First-principles data

formula  symmetry  theory  remark  result
GaInN$_{2}$  #115  PBEsol  -  unit-cell volume 53.26 Å³; number of formula units Z 1
alpha-LiUO2(AsO4)  P-1  r2SCAN  -  volume of the conventional unit cell (Z = 4) 504.0 Å³
Al$_{2}$GaP$_{3}$  #156  r²SCAN+rVV10  -  unit-cell volume 122.0 Å³; number of atoms in the cell 6
Sn$_{2}$CoCu$_{2}$Ag$_{3}$  #160  PBEsol  -  unit-cell volume (hexagonal axes, Z = 3) 382.8 Å³
Hf2TiC2N  I4mm  PBE  -  volume of the conventional unit cell 138.9 Å³; number of formula units Z 2
FeY$_{6}$As$_{2}$  #189  MACE-MPA-0 (machine-learned potential)  -  unit cell volume 219.4 Å³; number of formula units Z 1; volume per atom 24.38 Å³
Pb$_{2}$AgCl$_{5}$  #15  r²SCAN+rVV10  -  unit cell volume 802.6 Å³; number of atoms in the cell 32
Pt$_{3}$Te$_{2}$  #63  r2SCAN  -  unit-cell volume 406.3 Å³; number of formula units Z 4; volume per atom 20.32 Å³
Sn$_{3}$GeO$_{8}$  #121  rigid-ion Morse (force field)  -  unit cell volume 269.6 Å³; number of formula units Z 2
Ti$_{3}$HfP$_{2}$  #107  r2SCAN  -  volume of the conventional unit cell (12 atoms) 184.7 Å³
NbTaLi$_{2}$O$_{6}$  #146  LDA  -  unit cell volume (hexagonal axes, 30 atoms) 305.7 Å³; volume per atom 10.19 Å³
GaAl$_{3}$P$_{4}$  #215  PET-OMat-S (machine-learned potential)  -  unit cell volume 167.0 Å³; number of formula units Z 1
TaLaAs$_{2}$  #166  PBEsol  -  volume of the unit cell (hexagonal axes) 261.9 Å³; number of formula units Z 3
Zn$_{7}$Sc$_{6}$  #166  HSE06  -  cell volume (hexagonal axes) 730.1 Å³; number of formula units Z 3
Al$_{3}$BiO$_{6}$  #8  MACE-MPA-0 (machine-learned potential)  -  unit cell volume 242.3 Å³; number of atoms in the cell 20
hcp Ru  #194  EAM (force field)  -  unit cell volume (2 atoms) 27.16 Å³
NbYN$_{2}$O  #46  r2SCAN  -  unit-cell volume (20 atoms) 250.4 Å³; volume per atom 12.52 Å³
Hf$_{3}$YCa$_{2}$Sb$_{6}$  #12  r2SCAN  -  unit cell volume 659.0 Å³; number of formula units Z 2
Ga$_{2}$IrV$_{5}$  #139  SevenNet-0 (machine-learned potential)  doubtful: it relaxed to a cell whose proportions differ from the given one's by over 8%  volume of the unit cell 221.7 Å³; number of formula units Z 2; volume per atom 13.86 Å³
Ga2B  P-1  r2SCAN  -  unit-cell volume (72 atoms) 1145 Å³
WMo3N4  P-3m1  HSE06  -  unit cell volume 78.47 Å³; number of formula units Z 1; volume per atom 9.808 Å³
CuSrGe$_{3}$  #107  r2SCAN  -  cell volume (10 atoms) 199.5 Å³; volume per atom 19.95 Å³
Pb$_{4}$SSe$_{2}$Te  #65  r2SCAN  -  unit cell volume (16 atoms) 480.0 Å³
CoSr$_{2}$LiN$_{2}$  #136  r2SCAN  -  conventional cell volume (Z = 2) 212.2 Å³